Computed values

Crystal; Space group; Functional; Formation energy from the elements [eV atom⁻¹]
Ce5Am2O13; R3m; r2SCAN; -3.58